2H-ScCuO<sub>2</sub> in P6<sub>3</sub>/mmc
functional: r²SCAN+D3(BJ)-ATM
softest optical mode frequency at q = 0 (negative if unstable): 50.70 cm-1
average high-frequency dielectric constant: 5.520
directionally averaged long-wavelength refractive index: 2.349
n<sub>e</sub> − n<sub>o</sub>: -0.190

CsBeBr<sub>2</sub>Cl in Cmc2<sub>1</sub>
functional: DFT-PBEsol
maximum zone-centre vibrational frequency of the computational cell: 559.7 cm-1
E<sub>mix</sub> (ref. CsBeCl<sub>3</sub> and CsBeBr<sub>3</sub>, both Cmc21): 1.497 meV per atom

KLaO<sub>2</sub> in R-3m, neutral O vacancy (V<sub>O</sub>), oxygen-rich environment
functional: hybrid DFT (HSE06)
formation energy: 6.49 eV

Y3Zr2Sb3 in P63/mcm
functional: DFT (r2SCAN)
formation energy: -1.02 eV/atom